Cs-Ag-Cd compound Cs2Ag2Cd (R-3m) by r²SCAN => volume of the conventional unit cell (hexagonal axes) 719.5 Å³, number of formula units Z 3, volume per atom 47.97 Å³
Ni8AlGe7Te8O48 (P312) by r²SCAN+U => volume of the conventional unit cell 758.9 Å³, number of atoms in the cell 72
scandium platinum bismuth antimonide (Sc4Pt4BiSb3) (P-43m) by BEEF-vdW => volume of the conventional unit cell 268.9 Å³, number of formula units Z 1
CsSnBr3 (P4/mbm) by r²SCAN+rVV10 => volume of the conventional unit cell (10 atoms) 380.3 Å³
Ti-Cd compound Ti2Cd (C2/m) by r²SCAN => volume of the conventional unit cell 108.9 Å³, number of atoms in the cell 6, volume per atom 18.16 Å³
lead bismuth bromide (Pb2BiBr) (R-3m) by PET-MAD-S 1.6 (machine-learned potential) => volume of the conventional unit cell (hexagonal axes, 12 atoms) 428.4 Å³, volume per atom 35.70 Å³
Cd-La-Y compound Cd4LaY (F-43m) by HSE => volume of the conventional unit cell (24 atoms) 608.8 Å³
C (P43212) by GGA-PBE => volume of the conventional unit cell 67.75 Å³, number of atoms in the cell 12